DFT results

Co2NiSn (No. 123), at the lattice parameters of Co2NiGa
functional: PBEsol+DMFT
γ: 37.108 mJ/(mol K²)